Calculated properties

S3 Se1 Sn1 W1 in C2/m; r2SCAN+D3(BJ); mean distance from W to its 6 nearest neighbours: 2.456 Å